First-principles data

compound, symmetry, theory, result
ErAgO2, R-3m, hybrid DFT (HSE06), "conventional cell volume (hexagonal axes, 12 atoms) 193.0 Å³; volume per atom 16.08 Å³"
Ge3Si3N8, Cc, SevenNet-0 (machine-learned potential), conventional cell volume 653.0 Å³; number of formula units Z 4
Sn2TeCl2, "R-3m, No. 166", r2SCAN+rVV10, "conventional cell volume (hexagonal axes, 15 atoms) 454.5 Å³"
CsK4CuBi2, "R-3m, No. 166", hybrid DFT (HSE06), "conventional cell volume (hexagonal axes, 24 atoms) 959.4 Å³; volume per atom 39.97 Å³"
WNbS2Te2, "P3m1, No. 156", rev-vdW-DF2, conventional cell volume (6 atoms) 137.0 Å³; volume per atom 22.83 Å³
FeCo3S8, "R-3, No. 148", DFT (PBEsol), conventional cell volume (hexagonal axes) 467.2 Å³; number of formula units Z 3; volume per atom 12.98 Å³
LaNi2B2, "C2/c, No. 15", DFT (r2SCAN), conventional cell volume 262.4 Å³; number of formula units Z 4
InGaO3, "P63/mmc, No. 194", DFT (PBEsol), conventional cell volume 117.6 Å³; number of atoms in the cell 10
LiAg2VO4, "C2221, No. 20", DFT (r2SCAN), conventional cell volume 433.6 Å³; number of formula units Z 4; volume per atom 13.55 Å³
V3Nb3Pt2, "Pmm2, No. 25", r2SCAN+D3(BJ)-ATM, conventional cell volume (8 atoms) 123.8 Å³
CsTmHgS3, "Cmcm, No. 63", r2SCAN+rVV10, conventional cell volume (24 atoms) 659.5 Å³; volume per atom 27.48 Å³
C15 LaIr2, -, vdW-DF2, conventional cell volume 500.2 Å³; number of formula units Z 8